Q: What does HSE06+D3(BJ) give for TiMo3S6Te2 in P3m1?
A: The lowest q = 0 optical phonon frequency ν_opt (minus sign if imaginary) is 23.16 cm-1.